Compound & Symmetry & Method & Remark & Result \\
\hline
Ta2Nb3W & Cmmm & DFT-HSE06 & - & unit cell volume 210.2 Å³; number of formula units Z 2 \\
Sc2MnC3 & #55 & DFT-r2SCAN & - & unit cell volume 268.8 Å³; number of atoms in the cell 24 \\
SrCaSb & I4/mmm & r²SCAN+rVV10 & - & unit cell volume (12 atoms) 409.0 Å³ \\
CSi3 & #156 & SevenNet-l3i5 (machine-learned potential) & doubtful: it relaxed to a cell whose proportions differ from the given one's by over 8% & unit cell volume 172.8 Å³; number of formula units Z 3; volume per atom 14.40 Å³ \\
NbRu5NiAl5 & #119 & MS0 & - & unit cell volume 322.3 Å³; number of atoms in the cell 24; volume per atom 13.43 Å³ \\
W2Mo4AlGa & #47 & DFT-PBEsol & - & unit cell volume 119.6 Å³; number of formula units Z 1; volume per atom 14.95 Å³ \\
YAlO3 & #63 & DFT-r2SCAN & - & unit cell volume 768.0 Å³; number of formula units Z 12 \\
alpha-cristobalite SiO2 & #92 & DFT-PBE & - & unit cell volume (Z = 4) 162.2 Å³ \\
C49 HfSi2 & - & DFT-r2SCAN & - & unit cell volume 194.2 Å³; number of atoms in the cell 12 \\
LiCaLaN2 & P3m1 & DFT-PBEsol & - & unit cell volume (Z = 1) 77.60 Å³ \\
ZnSnAs2 & #115 & r²SCAN+rVV10 & - & unit cell volume 99.76 Å³; number of formula units Z 1 \\
LiGaTi2O6 & #146 & DFT-r2SCAN & - & unit cell volume (hexagonal axes) 296.4 Å³; number of formula units Z 3 \\
RuO4 & #15 & r²SCAN+U & - & unit cell volume (20 atoms) 312.4 Å³ \\
Pd4Cu5Sn3 & #156 & DFT-PBE & - & unit cell volume (Z = 1) 187.1 Å³ \\
β-LaSc3B4O12 & - & DFT-PBEsol & - & unit cell volume (hexagonal axes, 60 atoms) 663.1 Å³; volume per atom 11.05 Å³ \\
AuCr2Te4 & #227 & r²SCAN+rVV10 & - & unit cell volume (Z = 8) 1468 Å³ \\
Sr2Ir3Pt3B4 & #191 & DFT-r2SCAN & - & unit cell volume (Z = 1) 169.8 Å³; volume per atom 14.15 Å³ \\
Nd2TeO6 & #19 & DFT-r2SCAN & - & unit cell volume (36 atoms) 520.6 Å³; volume per atom 14.46 Å³ \\
Y3TiO6 & Ia-3 & r²SCAN+U & - & unit cell volume 1113 Å³; number of formula units Z 8 \\
Th3Pt3Sb4 & #220 & DFT-r2SCAN & - & unit cell volume (Z = 4) 980.0 Å³ \\
zinc-blende SiGe & F-43m & PET-OMAD-S (machine-learned potential) & - & unit cell volume 169.6 Å³; number of atoms in the cell 8 \\
μ-Nb6Fe7 & #166 & SevenNet-0 (machine-learned potential) & - & unit cell volume (hexagonal axes) 554.8 Å³; number of formula units Z 3; volume per atom 14.22 Å³ \\
Al5P2AsN2 & #119 & DFT-HSE06 & - & unit cell volume (20 atoms) 320.0 Å³ \\
PmAu5Zn & #119 & DFT-r2SCAN & - & unit cell volume 267.0 Å³; number of formula units Z 2; volume per atom 19.07 Å³ \\
PbCl4 & #15 & r²SCAN+rVV10 & - & unit cell volume 589.6 Å³; number of formula units Z 4; volume per atom 29.48 Å³ \\
CuZrN2 & #194 & DFT-r2SCAN & - & unit cell volume (8 atoms) 110.6 Å³; volume per atom 13.82 Å³ \\
In4AlP4Sb & #160 & vdW-DF3-opt1 & - & unit cell volume (hexagonal axes) 786.9 Å³; number of formula units Z 3 \\
CoNiAg2Cu4 & Pm & PET-OMat-S (machine-learned potential) & - & unit cell volume (8 atoms) 105.5 Å³ \\
W2N & #59 & DFT-PBEsol & - & unit cell volume 71.53 Å³; number of atoms in the cell 6; volume per atom 11.92 Å³ \\
CGa4Cl6O & R3m & r²SCAN+rVV10 & - & unit cell volume (hexagonal axes) 892.3 Å³; number of atoms in the cell 36; volume per atom 24.79 Å³ \\
Na6SbBi & #187 & DFT-PBE & - & unit cell volume (Z = 1) 245.9 Å³; volume per atom 30.74 Å³ \\
ZrNi6Ge6 & #191 & DFT-r2SCAN & - & unit cell volume (Z = 1) 172.6 Å³; volume per atom 13.28 Å³ \\